First-principles data

AgIn3Ga2S4Se4 (space group P-4) by HSE06 => cell volume 366.0 Å³, number of atoms in the cell 14, volume per atom 26.14 Å³
BaAsS3 (space group Pna21) by r²SCAN+rVV10 => cell volume (20 atoms) 525.2 Å³
CuAl2 (copper dialuminide) (space group Cmmm) by r2SCAN => cell volume 170.8 Å³, number of atoms in the cell 12
Lu3MgCo2 (space group P4/mmm) by r2SCAN => cell volume 123.1 Å³, number of atoms in the cell 6
gray tin (elemental tin) by PBE => cell volume 294.7 Å³, number of atoms in the cell 8, volume per atom 36.84 Å³
SnPb3 (space group P-4m2) by PET-MAD-S 1.6 (machine-learned potential) => cell volume 159.1 Å³, number of atoms in the cell 4, volume per atom 39.76 Å³
CuAmS2 (space group P2_1/c) by r2SCAN => cell volume (16 atoms) 310.9 Å³, volume per atom 19.43 Å³
Hf3Mn2Ga (space group P4/mmm) by r2SCAN => cell volume (6 atoms) 98.94 Å³